Computed values

crystal & space group & method & result \\
\hline
NaSeH & #160 & r2SCAN & r2SCAN band gap before spin-orbit correction 3.18 eV \\
Cu$_{2}$Zn$_{3}$As$_{4}$O$_{16}$ & #1 & r2SCAN & 3d orbital population per Cu atom (occupied states) 9.0; occupied Cu 3d band center relative to the valence band maximum -2.86 eV; 3d orbital population per Zn atom (occupied states) 9.9; occupied Zn 3d band center relative to the valence band maximum -4.16 eV; 4s orbital population per As atom (occupied states) 0.5; occupied As 4s band center relative to the valence band maximum -8.74 eV \\